Calculated properties

| compound | symmetry | method | calculated band gap [eV] |
|---|---|---|---|
| tetragonal GdLu(PO4)2 | I-4m2 | r2SCAN | 5.3 |